D019 Fe3Ga (P63/mmc, #194) was studied in r2SCAN, under hydrostatic pressure, where its bulk modulus under hydrostatic pressure equals 152 GPa.